Within EAM (force field), NiCuMo<sub>2</sub>Ti<sub>8</sub> (I4/mmm, No. 139) is found to have a Voigt–Reuss–Hill shear modulus of 48.61 GPa, a Hill-averaged Young's modulus of 129.7 GPa, an elastic constant C<sub>11</sub> of 226.7 GPa, an elastic constant C<sub>12</sub> of 57.65 GPa, an elastic constant C<sub>13</sub> of 117.6 GPa and an elastic constant C<sub>33</sub> of 140.9 GPa.
Li on Be's site next to a vacancy of O in wurtzite BeO (P63mc) was studied in r2SCAN (remark: Li_Be–v_O(-3) is lower with its parts further apart), where its E<sub>b</sub> (positive = bound) for Li<sub>Be</sub><sup>-</sup> + V<sub>O</sub><sup>2-</sup> → (Li<sub>Be</sub>-V<sub>O</sub>)<sup>3-</sup> equals -0.99 eV.
HfB<sub>4</sub>H<sub>16</sub> (P-43m, No. 215) was studied in r2SCAN+rVV10, where its E(VB) − E(VB−1) equals 0.39 eV.
V<sub>4</sub>La<sub>3</sub>SrO<sub>16</sub> (P-4m2, No. 115) was studied in r2SCAN, where its magnetic moment per atom equals 0.04 μB per atom.